Q: What does r2SCAN give for Ni2CrWO8 (space group P2)?
A: The density is 6.69 g/cm³, the energy above competing phases is 84 meV/atom and the cohesive energy is 5.36 eV/atom.

Q: What does r2SCAN give for La4OsSi (space group P21/m)?
A: The density is 7.42 g/cm³, the energy above competing phases is 44 meV/atom, the cohesive energy is 5.14 eV/atom and the states at Fermi level is 0.62 per eV per atom.

Q: What does r2SCAN+rVV10 give for Ge0.14Si0.23Se0.63 glass (remark: a learned potential made the glass)?
A: The density is 3.58 g/cm³.

Task: estimate the r2SCAN+rVV10 result for Ga0.63Sn0.37O1.685 glass (remark: a learned potential made the glass).
Answer: density 5.850 g/cm³, Young's modulus 121.099 GPa, mean coordination of the cations 5.171, mean bond length 1.974 Å and formation energy -1.884 eV/atom

Q: What does r2SCAN give for non-crystalline Nb–Ni–Ti–Zr (25 at.% Nb, 25 at.% Ni, 25 at.% Ti and 25 at.% Zr) (remark: a learned potential made the glass)?
A: The density is 7.02 g/cm³.

Q: What does r2SCAN give for TaCo4Be3 (space group P4/mmm)?
A: The density is 9.21 g/cm³, the energy above competing phases is 9 meV/atom, the cohesive energy is 4.98 eV/atom and the states at Fermi level is 0.27 per eV per atom.

Q: What does r2SCAN give for Ga5Al3N8 (space group R3m)?
A: The density is 5.086 g/cm³, the mean distance to the nearest neighbour is 1.918 Å, the lattice constant a is 3.149 Å, the lattice constant c is 61.76 Å and the mean distance from the N site to its 4 nearest neighbours is 1.929 Å.

Q: What does r2SCAN+U give for Sr7Mn4O13 (space group P21/c)?
A: The density is 5.11 g/cm³ and the energy above competing phases is 25 meV/atom.

Q: What does r2SCAN give for V5Pd (space group Cmmm)?
A: The density is 7.37 g/cm³.

Task: estimate the r2SCAN result for Mn2AlGe2 (space group P4/mmm).
Answer: density 6.07 g/cm³, energy above competing phases 84 meV/atom, cohesive energy 3.67 eV/atom and states at Fermi level 0.38 per eV per atom

Q: What does r2SCAN+rVV10 give for Ge0.34Te0.3S0.36 glass (remark: a learned potential made the glass)?
A: The density is 4.155 g/cm³, the Young's modulus is 21.033 GPa, the mean coordination is 2.713, the mean bond length is 2.435 Å and the formation energy is -0.128 eV/atom.

Q: What does r2SCAN give for Cs3SCl (space group Pnma)?
A: The density is 3.23 g/cm³, the energy above competing phases is 76 meV/atom and the cohesive energy is 2.82 eV/atom.

Q: What does r2SCAN give for stannite Cu2HgSnS4?
A: The density is 5.59 g/cm³, the energy above competing phases is 6 meV/atom, the cohesive energy is 3.30 eV/atom and the states at Fermi level is 0.00 per eV per atom.
Experimentally, it has a density of 5.56 g/cm³ (tetragonal, experimental density).

Q: What does r2SCAN give for NbSiC2 (space group Pmc21)?
A: The density is 5.094 g/cm³, the mean distance to the nearest neighbour is 1.923 Å, the lattice constant a is 3.286 Å, the lattice constant b is 6.119 Å, the lattice constant c is 4.701 Å and the mean distance from Nb to its 4 nearest neighbours is 2.144 Å.

Task: estimate the r2SCAN+rVV10 result for Ag0.2Ge0.19Si0.11S0.5 glass (remark: a learned potential made the glass).
Answer: density 4.13 g/cm³

Q: What does r2SCAN+rVV10 give for Al2SeF4 (space group Cmcm)?
A: The density is 2.93 g/cm³, the energy above competing phases is 99 meV/atom and the cohesive energy is 5.08 eV/atom.

Q: What does r2SCAN give for Ba3Al2Ge3 (space group P-62m)?
A: The density is 4.56 g/cm³, the energy above competing phases is 39 meV/atom, the cohesive energy is 3.69 eV/atom and the states at Fermi level is 0.39 per eV per atom.

Task: estimate the r2SCAN result for WSi2N4 (space group P63/mmc).
Answer: density 6.69 g/cm³, energy above competing phases 26 meV/atom and cohesive energy 6.29 eV/atom

Task: estimate the r2SCAN result for SrTeF6 (space group P21/c).
Answer: density 4.39 g/cm³, energy above competing phases 1 meV/atom and cohesive energy 4.17 eV/atom

Q: What does r2SCAN give for Zr2GeN4 (space group P42/nmc)?
A: The density is 5.92 g/cm³, the energy above competing phases is 45 meV/atom, the cohesive energy is 6.13 eV/atom and the states at Fermi level is 0.09 per eV per atom.

Q: What does r2SCAN give for cubic Li2S?
A: The density is 1.66 g/cm³, the energy above competing phases is -789 meV/atom and the cohesive energy is 3.55 eV/atom.
When it is measured, the density is 1.66 g/cm³ (given as specific gravity) and the cohesive energy is 3.59 eV per atom (heats of formation).

Task: estimate the r2SCAN result for Li2Ba3Pb5 (space group Immm).
Answer: density 7.08 g/cm³, energy above competing phases 85 meV/atom, cohesive energy 2.88 eV/atom and states at Fermi level 0.21 per eV per atom

Task: estimate the r2SCAN result for non-crystalline Fe0.73Ni0.14P0.13 (remark: a learned potential made the glass).
Answer: density 7.46 g/cm³

Task: estimate the r2SCAN result for B5PAs3Sb (space group R3m).
Answer: density 5.066 g/cm³, mean distance to the nearest neighbour 2.054 Å, lattice constant a 3.419 Å, lattice constant c 41.92 Å and mean distance from the B site to its 4 nearest neighbours 2.096 Å

Q: What does r2SCAN+rVV10 give for NbBO4 (space group I41/amd)?
A: The density is 5.26 g/cm³, the energy above competing phases is -73 meV/atom and the cohesive energy is 6.94 eV/atom.
Experiment gives NbBO4 (I41/amd) a density of 5.27 g/cm³ (zircon type, X-ray density).

Q: What does r2SCAN give for WO2 (space group P21/m) (no spin)?
A: The density is 9.57 g/cm³, the cohesive energy is 6.40 eV/atom and the states at Fermi level is 0.203 per eV per atom.
Experiment gives WO2 (P21/c) a density of 10.8 g/cm³ and a cohesive energy of 6.71 eV per atom (heats of formation).

Q: What does r2SCAN give for Ca2AlF7 (space group Pnma)?
A: The density is 3.12 g/cm³, the energy above competing phases is 1 meV/atom and the cohesive energy is 5.48 eV/atom.

Task: estimate the r2SCAN result for Sc4Ru3Pd (space group I4/mmm).
Answer: density 7.346 g/cm³, mean distance to the nearest neighbour 2.767 Å, lattice constant a 6.434 Å and lattice constant c 12.87 Å

Task: estimate the r2SCAN result for DyFe4Si2 (space group Pnnm) (no spin).
Answer: density 8.14 g/cm³ and states at Fermi level 1.433 per eV per atom

Task: estimate the r2SCAN result for CeThN2 (space group R-3m) (NSP calculation).
Answer: density 9.94 g/cm³, cohesive energy 6.59 eV/atom and states at Fermi level 0.782 per eV per atom

Q: What does r2SCAN+rVV10 give for amorphous Si59Sr34B7 oxynitride with 14% N (remark: a learned potential made the glass)?
A: The density is 3.304 g/cm³, the Young's modulus is 71.517 GPa, the mean coordination of the cations is 4.905, the mean bond length is 2.098 Å and the formation energy is -2.822 eV/atom.

Q: What does r2SCAN+U give for TiTa2O6 (space group C2/m)?
A: The density is 8.00 g/cm³.